Computed values

| crystal | symmetry | functional | result |
|---|---|---|---|
| orthorhombic Cd2GeAs4 | Pnma, #62 | DFT (r2SCAN) | modulus of elasticity in shear 22.2 GPa; modulus of elasticity in tension 58.0 GPa; transverse contraction ratio 0.31; crystallographic density Dx 5.72 g/cm^3; modulus of hydrostatic compression 49.0 GPa; Ranganathan–Ostoja-Starzewski anisotropy index 0.33 |
| hexagonal Ta4GeC2S | P-6m2, #187 | DFT (r2SCAN) | ρλ product along the least favorable axis 13.0 ×10⁻¹⁶ Ω m² |